Calculated properties

| Crystal | Symmetry | Functional | Result |
|---|---|---|---|
| GeTeTh | I4/mmm, #139 | PBEsol | cell volume 315.1 Å³; number of formula units Z 4 |
| Al8Co4Ti | I4/mmm, #139 | PBEsol | volume of the conventional unit cell (26 atoms) 346.2 Å³; volume per atom 13.32 Å³ |
| MgAgZn2 | I-4m2 | SOGGA11 | unit cell volume 141.0 Å³; number of atoms in the cell 8 |
| LuMgF5 | C2/c | PET-OMat-S (machine-learned potential) | cell volume V 388.8 Å³; number of formula units Z 4 |
| NiAl | P213 | PBE | unit cell volume 98.97 Å³; number of atoms in the cell 8; volume per atom 12.37 Å³ |
| GaMgMnO4 | P4_122, #91 | r2SCAN+U | unit cell volume 289.8 Å³; number of atoms in the cell 28 |
| Rh9TiV2 | P-3m1, #164 | PET-OMAD-S (machine-learned potential) | cell volume V (Z = 1) 160.3 Å³; volume per atom 13.36 Å³ |
| YCoIn2 | Imma | r2SCAN | volume of the conventional unit cell (Z = 8) 689.3 Å³; volume per atom 21.54 Å³ |
| BrH2LuO5 | P1, #1 | r2SCAN+rVV10 | cell volume 103.4 Å³; number of formula units Z 1; volume per atom 11.49 Å³ |
| CrF6Sr | R-3m, #166 | MACE-MPA-0 (machine-learned potential) | unit cell volume (hexagonal axes) 327.7 Å³; number of atoms in the cell 24 |
| TaMo2S3Se3 | Cm | r2SCAN+D3(BJ) | volume of the conventional unit cell 352.6 Å³; number of atoms in the cell 18; volume per atom 19.59 Å³ |
| NdNiGa2 | Cmmm | r2SCAN | cell volume 301.8 Å³; number of atoms in the cell 16 |
| MgHg2Te3 | Cmc21 | PBEsol | cell volume V 818.7 Å³; number of atoms in the cell 24 |
| CsI2Br | R3m | r2SCAN+rVV10 | unit cell volume (hexagonal axes, 12 atoms) 506.3 Å³; volume per atom 42.19 Å³ |
| scheelite-type HfO4Si | - | r2SCAN+D3(BJ) | unit cell volume 231.4 Å³; number of formula units Z 4 |
| As4Nb5Pd4 | I4/m, #87 | MACE-MPA-0 (machine-learned potential) | volume of the conventional unit cell 416.5 Å³; number of formula units Z 2 |
| rock salt NTi | - | r2SCAN | cell volume V 75.82 Å³; number of atoms in the cell 8 |
| O7P2Sr2 | Pnma, #62 | r2SCAN+rVV10 | cell volume V 625.2 Å³; number of formula units Z 4 |
| C2CsPdRb | P3m1, #156 | LDA | volume of the unit cell (Z = 1) 128.5 Å³; volume per atom 25.69 Å³ |
| Cd2HgS3 | Imm2, #44 | Stillinger-Weber (force field) | volume of the conventional unit cell (Z = 2) 299.2 Å³ |
| Ge2Si3 | R-3m | GFN1-xTB (tight binding) | unit cell volume (hexagonal axes, 30 atoms) 687.6 Å³ |
| Cd3SSe2 | Imm2, #44 | LDA | cell volume V 315.3 Å³; number of atoms in the cell 12 |
| AlP | P4_2/mnm, #136 | PBEsol | conventional cell volume (8 atoms) 171.4 Å³ |
| Cu3In2Sb | P4/mmm, #123 | OFR2 | conventional cell volume (6 atoms) 104.4 Å³ |